Task: estimate the DFT-HSE06 result for Na3Li2IrO6 (C2/m).
Answer: maximum magnitude of the atomic-sphere moment μ(Ir) 0.83 μ_B and maximum magnitude of the atomic-sphere moment μ(O) 0.21 μ_B

Q: What does DFT-HSE06 give for NaOs₂Br₈ (P1̄)?
A: The maximum magnitude of the atomic-sphere moment μ(Os) is 0.54 μ_B.

Q: What does DFT-HSE06 give for AgNiF3 (R-3)?
A: The maximum magnitude of the atomic-sphere moment μ(Ni) is 1.76 μ_B.

Task: estimate the DFT-HSE06 result for CsIrV₂O₈ (P3̄).
Answer: maximum magnitude of the atomic-sphere moment μ(Ir) 0.85 μ_B

Task: estimate the DFT-HSE06 result for CsSrVBr₆ (P312).
Answer: maximum magnitude of the atomic-sphere moment μ(V) 1.85 μ_B

Q: What does DFT-HSE06 give for HgMn2SnCl8 (P2/m)?
A: The maximum magnitude of the atomic-sphere moment μ(Mn) is 4.51 μ_B.

Q: What does DFT-HSE06 give for Cs₂NaCrBr₆ (P3̄m1)?
A: The maximum magnitude of the atomic-sphere moment μ(Cr) is 2.95 μ_B.

Task: estimate the DFT-HSE06 result for Ni2PdF6 (P-31m).
Answer: maximum magnitude of the atomic-sphere moment μ(Ni) 1.75 μ_B and maximum magnitude of the atomic-sphere moment μ(Pd) 1.48 μ_B

Task: estimate the DFT-HSE06 result for KHgMn₂Cl₈ (P1̄).
Answer: maximum magnitude of the atomic-sphere moment μ(Mn) 4.15 μ_B

Q: What does DFT-HSE06 give for Ac₃PN₅ (I4/mcm)?
A: The maximum magnitude of the atomic-sphere moment μ(N) is 0.33 μ_B.

Task: estimate the DFT-HSE06 result for MnCrGeF₆ (Cc).
Answer: maximum magnitude of the atomic-sphere moment μ(Mn) 4.16 μ_B and maximum magnitude of the atomic-sphere moment μ(Cr) 3.04 μ_B

Q: What does DFT-HSE06 give for AgCoCl3 (C2/c)?
A: The maximum magnitude of the atomic-sphere moment μ(Co) is 2.58 μ_B.

Task: estimate the DFT-HSE06 result for CuVF₆ (P1̄).
Answer: maximum magnitude of the atomic-sphere moment μ(Cu) 0.84 μ_B and maximum magnitude of the atomic-sphere moment μ(V) 0.76 μ_B

Task: estimate the DFT-HSE06 result for V(NH₃)₃F₃ (P2₁/c).
Answer: maximum magnitude of the atomic-sphere moment μ(V) 1.50 μ_B

Task: estimate the DFT-HSE06 result for RbU2O5F (P4/mmm).
Answer: maximum magnitude of the atomic-sphere moment μ(U) 0.90 μ_B

Q: What does DFT-HSE06 give for In2UBr4Cl2 (C2/m)?
A: The maximum magnitude of the atomic-sphere moment μ(U) is 1.87 μ_B.

Q: What does DFT-HSE06 give for K₃ZnNp₂O₉ (P3̄m1)?
A: The maximum magnitude of the atomic-sphere moment μ(Np) is 0.99 μ_B.

Task: estimate the DFT-HSE06 result for CuRuO(AsO₄) (P1̄).
Answer: maximum magnitude of the atomic-sphere moment μ(Cu) 0.65 μ_B, maximum magnitude of the atomic-sphere moment μ(Ru) 0.54 μ_B and maximum magnitude of the atomic-sphere moment μ(O) 0.15 μ_B

Q: What does DFT-HSE06 give for MgCoMnF₆ (P3̄1c)?
A: The maximum magnitude of the atomic-sphere moment μ(Mn) is 4.32 μ_B and the maximum magnitude of the atomic-sphere moment μ(Co) is 2.65 μ_B.

Task: estimate the DFT-HSE06 result for MgCrP₂O₇ (P2₁/c).
Answer: maximum magnitude of the atomic-sphere moment μ(Cr) 3.14 μ_B